Computed values

CaAg3Si2 [Cmmm] | HSE06 | cell volume (12 atoms): 227.7 Å³ | volume per atom: 18.97 Å³